r2SCAN+rVV10 run on orthorhombic trithallium lead pentabromide finished: total magnetic moment = 0.00 μB/formula unit
DFT-PBE run on AgCo2Ni (P4mm) (remark: another spin order may be lower) finished: total magnetic moment = 3.85 μB/formula unit